First-principles data

When tetragonal Al11Ca [I4_1/amd, No. 141] is calculated with r²SCAN, the interband contribution to ε2 at 0.5 eV is 247, the interband contribution to ε2 at 0.75 eV is 133, the interband contribution to ε2 at 1 eV is 92, the interband contribution to ε2 at 1.25 eV is 62, the interband contribution to ε2 at 1.5 eV is 45 and the interband contribution to ε2 at 2 eV is 23.
We ran r²SCAN on CaZnGe [P-6m2] and found that its interband contribution to ε2 at 0.5 eV is 11, its interband contribution to ε2 at 0.75 eV is 21, its interband contribution to ε2 at 1 eV is 6.6, its interband contribution to ε2 at 1.25 eV is 11, its interband contribution to ε2 at 1.5 eV is 15 and its interband contribution to ε2 at 2 eV is 22.
We ran r²SCAN on Mn2RhPt [P4/mmm] and found that its interband contribution to ε2 at 0.5 eV is 37, its interband contribution to ε2 at 0.75 eV is 29, its interband contribution to ε2 at 1 eV is 24, its interband contribution to ε2 at 1.25 eV is 24, its interband contribution to ε2 at 1.5 eV is 25 and its interband contribution to ε2 at 2 eV is 41.
When monoclinic AsNiSb [P2/m, No. 10] is calculated with r²SCAN, the interband contribution to ε2 at 3 eV is 21 and the interband contribution to ε2 at 5 eV is 7.2.
When tetragonal Ag2InSr3 [P4/mmm, No. 123] is calculated with r²SCAN, the interband contribution to ε2 at 3 eV is 6.5 and the interband contribution to ε2 at 5 eV is 4.0.
We ran r²SCAN on tetragonal Ag2Au4In [I4/mmm, No. 139] and found that its interband contribution to ε2 at 0.5 eV is 114, its interband contribution to ε2 at 0.75 eV is 44, its interband contribution to ε2 at 1 eV is 31, its interband contribution to ε2 at 1.25 eV is 17, its interband contribution to ε2 at 1.5 eV is 11 and its interband contribution to ε2 at 2 eV is 6.9.
When tetragonal LaMnSi [P4/nmm, No. 129] is calculated with r²SCAN, the interband contribution to ε2 at 0.5 eV is 26, the interband contribution to ε2 at 0.75 eV is 29, the interband contribution to ε2 at 1 eV is 30, the interband contribution to ε2 at 1.25 eV is 20, the interband contribution to ε2 at 1.5 eV is 18 and the interband contribution to ε2 at 2 eV is 19.
When TiPd2Cu [I4/mmm] is calculated with r²SCAN, the interband contribution to ε2 at 3 eV is 21 and the interband contribution to ε2 at 5 eV is 6.2.
We ran r²SCAN on tetragonal AlBaSiZn2 [I4mm, No. 107] and found that its interband contribution to ε2 at 0.5 eV is 28, its interband contribution to ε2 at 0.75 eV is 31, its interband contribution to ε2 at 1 eV is 19, its interband contribution to ε2 at 1.25 eV is 15, its interband contribution to ε2 at 1.5 eV is 18 and its interband contribution to ε2 at 2 eV is 19.
We ran r²SCAN on orthorhombic Al2B2CrMo [Amm2, No. 38] and found that its interband contribution to ε2 at 3 eV is 19 and its interband contribution to ε2 at 5 eV is 15.
We ran r²SCAN on tetragonal AgPt6W [P4/mmm, No. 123] and found that its interband contribution to ε2 at 0.5 eV is 51, its interband contribution to ε2 at 0.75 eV is 76, its interband contribution to ε2 at 1 eV is 62, its interband contribution to ε2 at 1.25 eV is 53, its interband contribution to ε2 at 1.5 eV is 45 and its interband contribution to ε2 at 2 eV is 50.
We ran r²SCAN on BaCoSi2 [R-3m] and found that its interband contribution to ε2 at 3 eV is 7.3 and its interband contribution to ε2 at 5 eV is 7.8.